Computed values

| crystal | case | method | remark | migration barrier (within the (1 0 0) plane) [eV] |
|---|---|---|---|---|
| monoclinic hafnium(IV) oxide | Hᵢ diffusion, singly negative | RPA+ on HSE06's orbitals | The r2SCAN search in the smaller supercell gave a path whose top lies 0.5 eV above this path's highest saddle in that same cell; this method missed its lab check | 1.67 |